DFT results

Crystal & Symmetry & System & Functional & Remark & Result \\
\hline
Rb$_{2}$TeI$_{2}$Cl$_{4}$ & I4/m & - & r²SCAN+rVV10 & - & static dielectric constant 7.3 \\
Cu8B24S13 & P1 & - & r²SCANh & - & net magnetic moment 0.00 μB/atom \\
B$_{3}$N$_{2}$P & I$\bar{4}$m2 & +2% isotropic strain within the (100) plane & DFT (PBEsol) & - & shear modulus (Hill average) 238.4 GPa; Young's modulus (Hill average) 537.2 GPa; energy relative to the unstrained cell 12.74 meV/atom; mean in-plane stress, positive in tension 13.05 GPa; Poisson's ratio (Hill average) 0.127 \\
InBr & P4mm & - & AFQMC on cohesion (against r²SCAN) & - & correction by AFQMC to the cohesive energy 0.17 eV per atom \\
NaSnSi & P4/nmm & - & PET-MAD-S 1.6 (machine-learned potential) & - & volume 26.1 Å³/atom \\
YNi4Zn & P-6m2 & - & DFT (r2SCAN) & - & bulk modulus 151 GPa \\
CsNdNb$_{2}$O$_{7}$ & P4/mmm & - & hybrid DFT (HSE06) & 4f levels left out & theoretical least direct gap 3.33 eV \\
ThHfN$_{2}$ & R$\bar{3}$m & - & DFT (r2SCAN) & - & least plasma energy over polarisations 4.17 eV; share of sunlight that a flat surface absorbs 32 %; plasmonic quality −ε1/ε2 at 633 nm 1.77; reflectance at 633 nm 78 %; transmittance of daylight through a film 10 nm thick 58 %; contrast of the reflectance between polarisations at 633 nm 5 points \\
Li$_{4}$BaTe$_{3}$ & R$\bar{3}$m & - & hybrid DFT (HSE06) & - & theoretical least direct gap 3.22 eV \\
ZrSeTe & - & atomically thin sheet & rSCAN & - & density of states within about 0.2 eV of the Fermi level 0.192 states/eV per atom \\
hcp Y & P6$_{3}$/mmc & - & optB88-vdW & - & density of states within about 0.2 eV of the Fermi level 2.010 states/eV per atom; mean Fermi velocity 2.670 10⁵ m/s \\
Ti$_{2}$NbVN$_{4}$ & Cmmm & - & DFT (PBEsol) & - & formation energy -1.54 eV/atom \\